{"formula": "CuMgInTe3", "sg": "Cm", "case": "holes", "xc": "HSE06 with spin–orbit coupling", "Seebeck coefficient α for a doping density of 1e+18/cm³ at 600 K [uV/K]": 558, "Seebeck coefficient α for a doping density of 1e+19/cm³ at 600 K [uV/K]": 364, "Seebeck coefficient α for a doping density of 1e+20/cm³ at 600 K [uV/K]": 194, "Seebeck coefficient α for a doping density of 1e+21/cm³ at 600 K [uV/K]": 66}
{"formula": "Sr2(CN2)F2", "sg": "P-3m1", "case": "holes", "xc": "r2SCAN with spin–orbit coupling", "remark": "The holes are so heavy that they may hop rather than move in bands, which the calculation assumes", "Seebeck coefficient α for a doping density of 1e+18/cm³ at 600 K [uV/K]": 896, "Seebeck coefficient α for a doping density of 1e+19/cm³ at 600 K [uV/K]": 697, "Seebeck coefficient α for a doping density of 1e+20/cm³ at 600 K [uV/K]": 499, "Seebeck coefficient α for a doping density of 1e+21/cm³ at 600 K [uV/K]": 299}
{"formula": "WLu₆O₁₂", "sg": "R3̄, rhombohedral", "case": "hole-type charge carriers", "xc": "r2SCAN with spin–orbit coupling", "remark": "The holes are so heavy that they may hop rather than move in bands, which the calculation assumes", "Seebeck coefficient α for a doping density of 1e+18/cm³ at 600 K [uV/K]": 805, "Seebeck coefficient α for a doping density of 1e+19/cm³ at 600 K [uV/K]": 607, "Seebeck coefficient α for a doping density of 1e+20/cm³ at 600 K [uV/K]": 408, "Seebeck coefficient α for a doping density of 1e+21/cm³ at 600 K [uV/K]": 209}
{"formula": "AgCsBr₂", "sg": "Cmcm, orthorhombic", "case": "hole-type charge carriers", "xc": "r2SCAN with spin–orbit coupling", "Seebeck coefficient α for a doping density of 1e+18/cm³ at 600 K [uV/K]": 722, "Seebeck coefficient α for a doping density of 1e+19/cm³ at 600 K [uV/K]": 523, "Seebeck coefficient α for a doping density of 1e+20/cm³ at 600 K [uV/K]": 325, "Seebeck coefficient α for a doping density of 1e+21/cm³ at 600 K [uV/K]": 129}
{"formula": "Sn₂Cu₄Sr", "sg": "I4/mcm, tetragonal", "case": "free carriers (electrons)", "xc": "r2SCAN with spin–orbit coupling", "remark": "The undoped crystal's own electrons and holes change the coefficient by 10 μV/K or more up to 10²¹ per cm³ at 300 K, up to 10²¹ at 600 K and up to 10²¹ at 900 K, and the second set's often at heavier doping and lower temperature too. Those values, of which some even have their sign reversed, hang on the overlap, and on giving electrons and holes the same relaxation time. r2SCAN can close a real gap", "Seebeck coefficient α for a doping density of 1e+18/cm³ at 600 K [uV/K]": -2, "Seebeck coefficient α for a doping density of 1e+19/cm³ at 600 K [uV/K]": -2, "Seebeck coefficient α for a doping density of 1e+20/cm³ at 600 K [uV/K]": -2, "Seebeck coefficient α for a doping density of 1e+21/cm³ at 600 K [uV/K]": 1}
{"formula": "IrDySi₃", "sg": "I4mm, tetragonal", "case": "free carriers (electrons)", "xc": "r2SCAN with spin–orbit coupling", "remark": "The undoped crystal's own electrons and holes change the coefficient by 10 μV/K or more up to 10²¹ per cm³ at 300 K, up to 10²¹ at 600 K and up to 10²¹ at 900 K, and the second set's often at heavier doping and lower temperature too. Those values, of which some even have their sign reversed, hang on the overlap, and on giving electrons and holes the same relaxation time. In the DFT code and without spin-orbit coupling, HSE06 gives these bands no gap", "Seebeck coefficient α for a doping density of 1e+18/cm³ at 600 K [uV/K]": 3, "Seebeck coefficient α for a doping density of 1e+19/cm³ at 600 K [uV/K]": 3, "Seebeck coefficient α for a doping density of 1e+20/cm³ at 600 K [uV/K]": 3, "Seebeck coefficient α for a doping density of 1e+21/cm³ at 600 K [uV/K]": 2}
{"formula": "ordered Mg₀.₇₅Hg₀.₂₅S", "sg": "P4̄3m, cubic", "case": "free carriers (electrons)", "xc": "HSE06 with spin–orbit coupling", "Seebeck coefficient α for a doping density of 1e+18/cm³ at 600 K [uV/K]": -397, "Seebeck coefficient α for a doping density of 1e+19/cm³ at 600 K [uV/K]": -208, "Seebeck coefficient α for a doping density of 1e+20/cm³ at 600 K [uV/K]": -69}
{"formula": "PdCs₂I₂Br₄", "sg": "I4/mmm, tetragonal", "case": "free carriers (electrons)", "xc": "r2SCAN with spin–orbit coupling", "remark": "The undoped crystal's own electrons and holes change the coefficient by 10 μV/K or more up to 10¹⁸ per cm³ at 600 K and up to 10¹⁹ at 900 K, and the second set's often at heavier doping and lower temperature too. Those values hang on the gap, and on giving electrons and holes the same relaxation time. r2SCAN usually makes a gap too narrow. HSE06 gives these bands a gap of 1.02 eV", "Seebeck coefficient α for a doping density of 1e+18/cm³ at 600 K [uV/K]": -446, "Seebeck coefficient α for a doping density of 1e+19/cm³ at 600 K [uV/K]": -348, "Seebeck coefficient α for a doping density of 1e+20/cm³ at 600 K [uV/K]": -178, "Seebeck coefficient α for a doping density of 1e+21/cm³ at 600 K [uV/K]": -43}
{"formula": "RbSbBrF3", "sg": "P-1", "case": "holes", "xc": "HSE06 with spin–orbit coupling", "remark": "The holes are so heavy that they may hop rather than move in bands, which the calculation assumes", "Seebeck coefficient α for a doping density of 1e+18/cm³ at 600 K [uV/K]": 768, "Seebeck coefficient α for a doping density of 1e+19/cm³ at 600 K [uV/K]": 570, "Seebeck coefficient α for a doping density of 1e+20/cm³ at 600 K [uV/K]": 371, "Seebeck coefficient α for a doping density of 1e+21/cm³ at 600 K [uV/K]": 166}
{"formula": "GeRuSe", "sg": "Pmn2₁, orthorhombic", "case": "hole-type charge carriers", "xc": "HSE06 with spin–orbit coupling", "Seebeck coefficient α for a doping density of 1e+18/cm³ at 600 K [uV/K]": 746, "Seebeck coefficient α for a doping density of 1e+19/cm³ at 600 K [uV/K]": 548, "Seebeck coefficient α for a doping density of 1e+20/cm³ at 600 K [uV/K]": 354, "Seebeck coefficient α for a doping density of 1e+21/cm³ at 600 K [uV/K]": 182}
{"formula": "barium dititanate (BaTi₂O₅)", "sg": "C2, monoclinic", "case": "hole-type charge carriers", "xc": "HSE06 with spin–orbit coupling", "Seebeck coefficient α for a doping density of 1e+18/cm³ at 600 K [uV/K]": 710, "Seebeck coefficient α for a doping density of 1e+19/cm³ at 600 K [uV/K]": 512, "Seebeck coefficient α for a doping density of 1e+20/cm³ at 600 K [uV/K]": 313, "Seebeck coefficient α for a doping density of 1e+21/cm³ at 600 K [uV/K]": 114}
{"formula": "Ba₂SrAs₂O₈", "sg": "R3̄m, rhombohedral", "case": "free carriers (electrons)", "xc": "r2SCAN with spin–orbit coupling", "Seebeck coefficient α for a doping density of 1e+18/cm³ at 600 K [uV/K]": -476, "Seebeck coefficient α for a doping density of 1e+19/cm³ at 600 K [uV/K]": -281, "Seebeck coefficient α for a doping density of 1e+20/cm³ at 600 K [uV/K]": -112}